Computed values

rhombohedral As2Te2Se (R-3m), (0001)-oriented surface, Te termination above As, from the bulk band edges | r²SCAN+rVV10 | CBM depth below vacuum 4.23 eV
MgSnN2 (Pna21), (010) surface, ending in MgSnN2 over MgSnN2, pattern: 1 of 2 that end so, from the bulk band edges | DFT-HSE06 | CBM depth below vacuum 3.76 eV
monoclinic Bi2Te2Se (P21/m), (010)-oriented surface, 4.3 Å slab | TM | CBM depth below vacuum 4.49 eV
SrAu2SnS4 (I222), (101) surface, ending in half a plane of Au over S, from the bulk band edges | r²SCAN+rVV10 | CBM depth below vacuum 4.71 eV
ZnCN2 (I-42d), (110) surface, 9.3 Å film | r²SCAN+D3(BJ) | CBM depth below vacuum 2.72 eV
defect chalcopyrite CdGa2Se4, (112)-oriented surface, Se termination above 0.5 Se (out of 2 Se) and Se, from the bulk band edges | r²SCAN+rVV10 | CBM depth below vacuum 4.76 eV
LaCuZnP2 (P3m1), (10-12) surface, ending in P over Zn, from the bulk band edges | DFT-HSE06 | CBM depth below vacuum 3.84 eV
orthorhombic K2TeOF4 (Cmcm), (010)-oriented surface, K termination above TeF4, from the bulk band edges | DFT-HSE06 | CBM depth below vacuum 0.08 eV
antifluorite Rb2S (Fm-3m), (111)-oriented surface, Rb termination above S, from the bulk band edges | DFT-HSE06 | CBM depth below vacuum 0.45 eV
spinel CdFe2O4 (Fd-3m), (311) surface, ending in half a plane of Fe over 2 O, from the bulk band edges | DFT-HSE06 | CBM depth below vacuum 2.96 eV
rhombohedral Sr3ZnPtO6 (R-3c), (10-11)-oriented surface, O termination above SrZn, from the bulk band edges | DFT-HSE06 | CBM depth below vacuum 0.52 eV
InGa3N4 (I-42m), (100) surface, 6.9 Å film | DFT-r2SCAN | CBM depth below vacuum 4.80 eV